Formula; Space group; Theory; Result
Ga3AlPAs3; R3m; r2SCAN meta-GGA; "unit cell volume (hexagonal axes) 531.5 Å³; number of formula units Z 3"
SrAl4O7 (strontium dialuminate); C2/c; r2SCAN meta-GGA; unit cell volume (48 atoms) 628.3 Å³
Li4K2AsSb; Pmm2; PET-MAD-S 1.6 (machine-learned potential); "unit cell volume 200.7 Å³; number of formula units Z 1"
AlGaIn2O6; R3; MACE-MPA-0+D3(BJ) (machine-learned potential); "unit cell volume (hexagonal axes) 323.3 Å³; number of formula units Z 3; volume per atom 10.78 Å³"
RuNi3Al4; P4/mmm; rVV10; unit cell volume (8 atoms) 101.1 Å³
YLaGeI2; R3m; PET-OMAD-S+D3(BJ) (machine-learned potential); "unit cell volume (hexagonal axes, 15 atoms) 470.6 Å³; volume per atom 31.38 Å³"
Cu (copper); Fm-3m; DFT (PBE); "unit cell volume 48.26 Å³; number of atoms in the cell 4; volume per atom 12.06 Å³"
SnBiSe3; P21/m; r2SCAN+rVV10; "unit cell volume 286.1 Å³; number of formula units Z 2; volume per atom 28.61 Å³"
NpAgLiO5; C2/c; r2SCAN meta-GGA; "unit cell volume 441.6 Å³; number of formula units Z 4"
C14H14N4S4; P-1; vdW-DF3-opt2; "unit cell volume 383.4 Å³; number of atoms in the cell 36; volume per atom 10.65 Å³"
Ga2PtLa; Cmcm; MACE-MPA-0 (machine-learned potential); "unit cell volume 346.8 Å³; number of atoms in the cell 16"
Ti3NbNi2; P4/mmm; DFT (PBEsol); "unit cell volume 85.84 Å³; number of formula units Z 1"
CuFe2TiZr2; I4/mmm; r2SCAN meta-GGA; "unit cell volume (Z = 4) 366.9 Å³; volume per atom 15.29 Å³"
Cr2B (dichromium boride); I4/mcm; PET-OMat-S (machine-learned potential); unit cell volume (12 atoms) 113.0 Å³
Hf2CN; Pnnm; WC; unit cell volume (Z = 2) 95.37 Å³
WNbSi4; C2/m; PET-MAD-S 1.6 (machine-learned potential); unit cell volume (Z = 2) 166.8 Å³